DFT results

1. La2GeBr2 (P-3m1): MVS hole eff. mass (directional harmonic avg.) 1.034 mₑ
2. Zr3HfO8 (Pmm2), +1.5% shear strain between [100] and [010]: DFT-r2SCAN (remark: doubtful) hole eff. mass (directional harmonic avg.) 1.591 mₑ
3. Al3PO7 (R3m): DFT-PBEsol hole eff. mass (directional harmonic avg.) 2.771 mₑ, G_H 88.72 GPa, E_Hill 228.4 GPa, C11 286.5 GPa, C12 114.8 GPa
4. Ag2GaInO4 (P-3m1): DFT-PBEsol (remark: doubtful) hole eff. mass (directional harmonic avg.) 1.253 mₑ